DFT results

r²SCAN+D3(BJ) gives a sheet of In4TeSeS2 (Pm) (2 layers) a cleavage energy of 0.25 J/m2.
r2SCAN gives MoTc3Al2B4 (Cmcm, orthorhombic) a formation energy of -0.53 eV/atom.
r2SCAN predicts that Li6Pt2Sn (P6/mmm, hexagonal) has a net magnetic moment of 0.00 μB/atom.
PBE gives strontium digallide (SrGa2) (P6/mmm, hexagonal) a formation energy of -0.50 eV/atom.
HSE06 gives indium tellurate (In2TeO6) (P312, trigonal) a calculated least direct gap of 2.83 eV.
r²SCAN+U predicts that RbNa2FeF6 (Fm-3m) has a largest atomic moment of 4.08 μB, a magnetisation of 0.00 T and a lead of parallel spins over the best other order of -1 meV per magnetic atom.
the free ion's multiplets predicts that CsHoS2 (P6_3/mmc, hexagonal) has a free f ion's effective moment at 300 K of 10.5 μB.
r2SCAN predicts that Al(N3)3 (R-3) has a density of 1.26 g/cm³, an energy above competing phases of 569 meV/atom and a cohesive energy of 4.44 eV/atom.
r2SCAN gives ThRhP (I41md) a density of 10.20 g/cm³, an energy above competing phases of 6 meV/atom and a states at Fermi level of 0.55 per eV per atom.
PBEsol gives rock-salt lithium chloride a density of 2.170 g/cm³, a mean distance to the nearest neighbour of 2.531 Å, a lattice constant a of 5.063 Å and a mean distance from the Cl site to its 6 nearest neighbours of 2.531 Å. In experiments on it, the density is 2.068 g/cm³ (rock salt, 295 K, X-ray density) and a = 5.14 Å (298 K).
r2SCAN predicts that HfScN2 (P4/mmm) (1 + 1 superlattice) has a resistivity from phonons at 300 K (in the basal plane) of 10.42 μΩ cm, a resistivity from phonons at 300 K (along c) of 9.960 μΩ cm, an electron-phonon coupling constant λ of 0.419 and an electrons' mean free path at 300 K of 10.80 nm.
r2SCAN predicts that NaZn2GaO4 (I-42m, tetragonal) has a density-of-states mass of the electrons of 0.28 mₑ, an electron mass in the lightest direction of 0.27 mₑ, an electron mass in the heaviest direction of 0.29 mₑ, an electrons' distance to the next band at their edge of 4.34 eV, a density-of-states mass of the holes of 1.52 mₑ and a hole mass in the lightest direction of 0.97 mₑ.